DFT results

r2SCAN+rVV10 predicts that P1 Sr4 in Fdd2 has an elastic constant (C11) of 44.2 GPa, an elastic constant (C12) of 5.5 GPa, an elastic constant (C13) of 8.4 GPa, an elastic constant (C22) of 37.2 GPa, an elastic constant (C23) of 12.7 GPa and an elastic constant (C33) of 32.7 GPa.
HSE06 gives an O vacancy defect paired with Al incorporated on the Ge sublattice (Vac_O–Al_Ge) in alpha-quartz germanium dioxide in P3₁21 (remark: a lower state of Al_Ge–v_O(+2) may be missing; shallow levels aren't counted) a highest stable charge of 2 e.
HSE06 with spin–orbit coupling gives valence-band holes in Ge1 Rb2 S3 in C2/m a Seebeck coefficient at 300 K (doping 1e+18 per cm³) of 648 μV/K, a Seebeck coefficient at 300 K (doping 1e+19 per cm³) of 450 μV/K, a Seebeck coefficient at 300 K (doping 1e+20 per cm³) of 261 μV/K and a Seebeck coefficient at 300 K (doping 1e+21 per cm³) of 105 μV/K.
PBEsol predicts that BiAsO₄ (bismuth arsenate) in Pbcn has a lowest optical phonon at the zone centre (negative if imaginary) of 46.02 cm⁻¹, a mean electronic relative permittivity of 5.381 and a long-wavelength refractive index (mean over directions) of 2.320. When BiAsO4 (tetrarooseveltite, scheelite type, I41/a) is measured, the refractive index is 2.2 (at 589 nm, mean index).
r2SCAN+rVV10 gives the R-3m PdCoO₂ (0001)/P-3m1 Ti₂O (0001) interface, fit 3 a work of separation of 7.39 J/m², a shortest distance across of 2.13 Å and a contact potential of 3.19 eV.
PBEsol with spin–orbit coupling predicts that Rh2 Th1 in P6₃/mmc has a highest phonon energy of 20 meV.
CHGNet 0.3.0 (machine-learned potential) predicts that FeSi-type ruthenium monosilicide (+3% uniaxial strain parallel to [001]) has a lowest optical phonon at the zone centre (negative if imaginary) of 74.94 cm⁻¹.
r²SCAN gives Sr3Fe2TiO9 in P-3m1 a mean field temperature of 703 K, a Curie Weiss temperature of 703 K and a magnon bandwidth of 202 meV.
r²SCAN predicts that Fe3 La2 Ni1 in R-3m has a states at the Fermi level of 1.11 per eV per atom.
r2SCAN+rVV10 predicts that Ag1 La1 Sr1 Te3 in Cmcm has a distance to the next valence band of 0.00 eV.
r2SCAN+rVV10 with HSE06 band edges gives Fddd TiGe₂ (010)/P4/nmm BaHCl (001) (remark: this method failed a lab check: a barrier's change between two metals on one substrate) an electron barrier of 1.85 eV and a hole barrier of 2.58 eV.
r2SCAN+rVV10 predicts that ZnIn2Te2Se2 in P1 has a mean on site force constant (Zn) of 87 N/m, a mean on site force constant (In) of 128 N/m, a mean on site force constant (Te) of 108 N/m and a mean on site force constant (Se) of 112 N/m.
r²SCAN gives Ca1 Ge2 La1 Pd5 in P4/mmm a unscreened plasma energy of free electrons of 4.08 eV, a least unscreened plasma energy over polarisations of 3.59 eV, a lowest plasmon of 12.50 eV, a sunlight absorbed by an opaque piece of 42 %, a daylight through a 10 nm film of 24 % and a width of hyperbolic range of 0.00 eV.
r2SCAN+rVV10 gives the Fm-3m NdN (100)/Fm-3m TmN (100) interface a work of separation of 0.88 J/m², a shortest distance across of 2.53 Å and an interface dipole of -0.09 eV.
r2SCAN+rVV10 with HSE06 band edges gives a Te interstitial (Teᵢ) in Se1 Te1 Zn2 in P-4m2 a unpaired electrons (charge +1) of 1 and a unpaired electrons (charge 0) of 0.00.
r²SCAN predicts that Ag3BiS3 in R3c has a theoretical least direct gap of 1.66 eV and a theoretical band gap with spin-orbit coupling of 0.78 eV.
LDA+U gives Mo2 Nb1 O8 V1 in P2/m a theoretical band gap of 0.0 eV.
HSE06 gives InSnTe3 in C2/m a theoretical band gap of 0.0 eV.
HSE06 gives Co2 Nb1 Sb2 Sc1 in Pmn2₁ an electronic permittivity of 16.4, a refractive index of 4.05, a birefringence of 0.012, a reflectance below the gap of 0.365 and an electronic polarisability of 21.4 Å³ per formula unit.
r²SCAN gives a Ba1 Ni1 S3 Zr1(130) slab in Cmcm (Ni-terminated, with Ba beneath) an outer atoms move out from slab middle (Ni) of -0.62 Å.
HSE06 gives F8 Mg3 Na2 in C2/m a theoretical least direct gap of 9.18 eV and a theoretical band gap with spin-orbit coupling of 9.01 eV.
HSE06 predicts that an Ag1 K2 S4 V1(010) slab in Fddd (film thickness 9.6 Å) has a theoretical smallest direct gap of 1.667 eV.
r²SCAN gives C2 Ge1 Hf4 Si1 in P-6m2 an interband ε2 (0.5 eV) of 41, an interband ε2 (0.75 eV) of 26, an interband ε2 (1 eV) of 18, an interband ε2 (1.25 eV) of 17, an interband ε2 (1.5 eV) of 16 and an interband ε2 (2 eV) of 19.
r²SCAN gives Mg1 Rh1 in C2/m a colour CIELAB (L*) of 84, a colour CIELAB (a*) of -3, a colour CIELAB (b*) of 3 and a colour CIELAB (C*) of 4.
r2SCAN+rVV10 gives Ba1 P1 S4 Tl1 in P2₁/m a gap slope with pressure of -96.5 meV/GPa, a theoretical gap slope with log volume of 2.01 eV, a theoretical least direct gap slope with log volume of 1.65 eV and a hydrostatic bulk modulus of 20.9 GPa.
r2SCAN+rVV10 predicts that K5 Pb2 S5 in C2/m has an interband ε2 (3 eV) of 2.2 and an interband ε2 (5 eV) of 5.2.
r²SCAN predicts that C2 Ga1 Sb1 Ti4 in P-6m2 has a width of hyperbolic range of 0.00 eV and a mean interband ε2 from 800 to 2500 nm of 40.
PBEsol predicts that Ag1 Cd2 Sc1 in Fm-3m ((111) in-plane biaxial strain of +1.6%) has a lowest optical phonon at the zone centre (negative if imaginary) of 97.31 cm⁻¹.
HSE06 gives Ba2 Mo1 O8 W1 in I-4 (superlattice with a 1 + 1 repeat) an energy of formation of -2.7 eV/atom.
r²SCAN predicts that Cl1 H1 Mg1 in P6₃/mmc ((11-20) in-plane biaxial strain of +0.75%) has a lattice constant a of 4.390 Å, a lattice constant c of 7.140 Å, a density of 1.707 g/cm³, a mean distance to the nearest neighbour of 2.030 Å, a shortest distance from H to its first shell of neighbours of 1.785 Å and a longest distance from H to its first shell of neighbours of 1.785 Å.
r²SCAN predicts that Sr2AuIn6 in P-3m1 has a volume of 27 Å³/atom.
r²SCAN gives Eu2 Np1 O6 Sr1 in C2/m a states at Fermi level with spin-orbit coupling of 1.09 per eV per atom.